DFT-r2SCAN gives GaZn₂Ir₂ (P4/mbm, #127) a states at the Fermi level per eV per atom of its element (Ir 5d) of 0.34, a states at the Fermi level per eV per atom of its element (Zn 3d) of 0.007, a states at the Fermi level per eV per atom of its element (Ga 4s) of 0.035 and a states at the Fermi level per eV per atom of its element (Ga 4p) of 0.21.
r2SCAN+rVV10 predicts that Cu₂Ca₃ (Cmc2₁, #36) has a states at the Fermi level per eV per atom of its element (Ca 3d) of 0.55 and a states at the Fermi level per eV per atom of its element (Cu 3d) of 0.056.
DFT-r2SCAN gives Zn₂PdZr (P2₁/m, #11) a states at the Fermi level per eV per atom of its element (Zr 4d) of 1.70, a states at the Fermi level per eV per atom of its element (Pd 4d) of 0.22 and a states at the Fermi level per eV per atom of its element (Zn 3d) of 0.019.
DFT-r2SCAN predicts that Ir₂NpSi₂ (P4/nmm, #129) has a states at the Fermi level per eV per atom of its element (Np 6d) of 0.54, a states at the Fermi level per eV per atom of its element (Np 5f) of 0.59, a states at the Fermi level per eV per atom of its element (Ir 5d) of 0.30 and a states at the Fermi level per eV per atom of its element (Si 3p) of 0.26.
DFT-r2SCAN predicts that PtZr₂Sc (Immm, #71) has a states at the Fermi level per eV per atom of its element (Sc 3d) of 0.44, a states at the Fermi level per eV per atom of its element (Zr 4d) of 0.73 and a states at the Fermi level per eV per atom of its element (Pt 5d) of 0.16.
DFT-r2SCAN predicts that Sc3Ir2Sn3 (P-62m) has a states at the Fermi level per eV per atom of its element (Sc 3d) of 0.33, a states at the Fermi level per eV per atom of its element (Ir 5d) of 0.26, a states at the Fermi level per eV per atom of its element (Sn 5s) of 0.056 and a states at the Fermi level per eV per atom of its element (Sn 5p) of 0.29.
DFT-r2SCAN gives Ga₃CuCa₃Si₂ (P6̄2m, #189) a states at the Fermi level per eV per atom of its element (Ca 3d) of 0.13, a states at the Fermi level per eV per atom of its element (Cu 3d) of 0.074, a states at the Fermi level per eV per atom of its element (Ga 4s) of 0.070, a states at the Fermi level per eV per atom of its element (Ga 4p) of 0.15 and a states at the Fermi level per eV per atom of its element (Si 3p) of 0.18.
DFT-r2SCAN predicts that CoLa₂PN (P2₁/m, #11) has a states at the Fermi level per eV per atom of its element (La 5d) of 0.29, a states at the Fermi level per eV per atom of its element (La 4f) of 0.044, a states at the Fermi level per eV per atom of its element (Co 3d) of 0.81, a states at the Fermi level per eV per atom of its element (P 3p) of 0.17 and a states at the Fermi level per eV per atom of its element (N 2p) of 0.082.
DFT-r2SCAN predicts that Al₂U₃Si₃ (I4cm, #108) has a states at the Fermi level per eV per atom of its element (U 6d) of 0.33, a states at the Fermi level per eV per atom of its element (U 5f) of 1.07, a states at the Fermi level per eV per atom of its element (Al 3p) of 0.13 and a states at the Fermi level per eV per atom of its element (Si 3p) of 0.12.
DFT-r2SCAN predicts that TiBiS₂ (R3̄m, #166) has a states at the Fermi level per eV per atom of its element (Bi 6s) of 0.029, a states at the Fermi level per eV per atom of its element (Bi 6p) of 0.52, a states at the Fermi level per eV per atom of its element (Ti 3d) of 1.31 and a states at the Fermi level per eV per atom of its element (S 3p) of 0.11.
r2SCAN+rVV10 gives BiSn₂Ag (R3̄m, #166) a states at the Fermi level per eV per atom of its element (Ag 4d) of 0.066, a states at the Fermi level per eV per atom of its element (Sn 5s) of 0.097, a states at the Fermi level per eV per atom of its element (Sn 5p) of 0.47, a states at the Fermi level per eV per atom of its element (Bi 6s) of 0.039 and a states at the Fermi level per eV per atom of its element (Bi 6p) of 0.46.
DFT-r2SCAN gives Sc3CoCu (Fmmm) a states at the Fermi level per eV per atom of its element (Sc 3d) of 0.68, a states at the Fermi level per eV per atom of its element (Co 3d) of 0.29 and a states at the Fermi level per eV per atom of its element (Cu 3d) of 0.098.
DFT-r2SCAN predicts that SnMg₃Sc₄ (R3̄m, #166) has a states at the Fermi level per eV per atom of its element (Sc 3d) of 1.10, a states at the Fermi level per eV per atom of its element (Sn 5s) of 0.003 and a states at the Fermi level per eV per atom of its element (Sn 5p) of 0.079.
DFT-r2SCAN gives Rh₂Mg₃Ba (Cmcm, #63) a states at the Fermi level per eV per atom of its element (Ba 5d) of 0.49 and a states at the Fermi level per eV per atom of its element (Rh 4d) of 0.30.
DFT-r2SCAN predicts that Sn₂PtNi₅ (I4/mmm, #139) has a states at the Fermi level per eV per atom of its element (Ni 3d) of 0.60, a states at the Fermi level per eV per atom of its element (Pt 5d) of 0.25, a states at the Fermi level per eV per atom of its element (Sn 5s) of 0.002 and a states at the Fermi level per eV per atom of its element (Sn 5p) of 0.062.
DFT-r2SCAN gives CoFe₃ (P2/m, #10) a states at the Fermi level per eV per atom of its element (Fe 3d) of 0.28 and a states at the Fermi level per eV per atom of its element (Co 3d) of 0.16.
DFT-r2SCAN gives Ir₁₂TiHf₃ (P4/mmm, #123) a states at the Fermi level per eV per atom of its element (Hf 5d) of 0.26, a states at the Fermi level per eV per atom of its element (Ti 3d) of 0.41 and a states at the Fermi level per eV per atom of its element (Ir 5d) of 0.67.
r2SCAN+rVV10 gives Bi₄In₆Ba (P6̄m2, #187) a states at the Fermi level per eV per atom of its element (Ba 5d) of 0.24, a states at the Fermi level per eV per atom of its element (In 5s) of 0.13, a states at the Fermi level per eV per atom of its element (In 5p) of 0.17, a states at the Fermi level per eV per atom of its element (Bi 6s) of 0.035 and a states at the Fermi level per eV per atom of its element (Bi 6p) of 0.31.
DFT-r2SCAN predicts that Ni₁₀SrP₆ (Cmce, #64) has a states at the Fermi level per eV per atom of its element (Sr 4d) of 0.29, a states at the Fermi level per eV per atom of its element (Ni 3d) of 0.50 and a states at the Fermi level per eV per atom of its element (P 3p) of 0.42.
r2SCAN+rVV10 gives IrCa₃ (Cmcm, #63) a states at the Fermi level per eV per atom of its element (Ca 3d) of 0.39 and a states at the Fermi level per eV per atom of its element (Ir 5d) of 0.25.
DFT-r2SCAN predicts that Zn₂Ba₂Si₃ (Cmcm, #63) has a states at the Fermi level per eV per atom of its element (Ba 5d) of 0.57, a states at the Fermi level per eV per atom of its element (Zn 3d) of 0.008 and a states at the Fermi level per eV per atom of its element (Si 3p) of 0.36.
DFT-r2SCAN predicts that Hf2WPd (P4/mmm) has a states at the Fermi level per eV per atom of its element (Hf 5d) of 0.50, a states at the Fermi level per eV per atom of its element (W 5d) of 0.85 and a states at the Fermi level per eV per atom of its element (Pd 4d) of 0.19.
DFT-r2SCAN predicts that Zn₃Pd₈La₃ (C2/m, #12) has a states at the Fermi level per eV per atom of its element (La 5d) of 0.76, a states at the Fermi level per eV per atom of its element (La 4f) of 0.087, a states at the Fermi level per eV per atom of its element (Pd 4d) of 0.21 and a states at the Fermi level per eV per atom of its element (Zn 3d) of 0.012.
DFT-r2SCAN gives Ni₃Ca₂Sr₂C₅ (C2/m, #12) a states at the Fermi level per eV per atom of its element (Sr 4d) of 0.21, a states at the Fermi level per eV per atom of its element (Ca 3d) of 0.18, a states at the Fermi level per eV per atom of its element (Ni 3d) of 0.25 and a states at the Fermi level per eV per atom of its element (C 2p) of 0.12.
DFT-r2SCAN gives GaCuV₂ (P4/mmm, #123) a states at the Fermi level per eV per atom of its element (V 3d) of 0.60, a states at the Fermi level per eV per atom of its element (Cu 3d) of 0.11, a states at the Fermi level per eV per atom of its element (Ga 4s) of 0.007 and a states at the Fermi level per eV per atom of its element (Ga 4p) of 0.19.
DFT-r2SCAN gives Au₄Pd₄Ti (I4/mmm, #139) a states at the Fermi level per eV per atom of its element (Ti 3d) of 0.58, a states at the Fermi level per eV per atom of its element (Pd 4d) of 0.15 and a states at the Fermi level per eV per atom of its element (Au 5d) of 0.063.
DFT-r2SCAN gives RhRu₃Hf₄ (Pmmm, #47) a states at the Fermi level per eV per atom of its element (Hf 5d) of 0.38, a states at the Fermi level per eV per atom of its element (Ru 4d) of 0.36 and a states at the Fermi level per eV per atom of its element (Rh 4d) of 0.65.
DFT-r2SCAN predicts that BiSnRh₂ (P6̄m2, #187) has a states at the Fermi level per eV per atom of its element (Rh 4d) of 0.47, a states at the Fermi level per eV per atom of its element (Sn 5s) of 0.045, a states at the Fermi level per eV per atom of its element (Sn 5p) of 0.30, a states at the Fermi level per eV per atom of its element (Bi 6s) of 0.048 and a states at the Fermi level per eV per atom of its element (Bi 6p) of 0.38.
DFT-r2SCAN gives Sc3MgO (Cm) a states at the Fermi level per eV per atom of its element (Sc 3d) of 0.89 and a states at the Fermi level per eV per atom of its element (O 2p) of 0.036.
DFT-r2SCAN predicts that Sc5MgZr2 (P-1) has a states at the Fermi level per eV per atom of its element (Sc 3d) of 1.07 and a states at the Fermi level per eV per atom of its element (Zr 4d) of 1.15.
DFT-r2SCAN predicts that Al₃NiY₈ (P6₃mc, #186) has a states at the Fermi level per eV per atom of its element (Y 4d) of 0.68, a states at the Fermi level per eV per atom of its element (Ni 3d) of 0.29 and a states at the Fermi level per eV per atom of its element (Al 3p) of 0.28.
DFT-r2SCAN predicts that Al₈Cu₃Y₃ (Immm, #71) has a states at the Fermi level per eV per atom of its element (Y 4d) of 0.83, a states at the Fermi level per eV per atom of its element (Cu 3d) of 0.11 and a states at the Fermi level per eV per atom of its element (Al 3p) of 0.21.